DFT results

r2SCAN meta-GGA predicts that LuBiO4 [P21/c] has a volume of the conventional unit cell (24 atoms) of 315.0 Å³.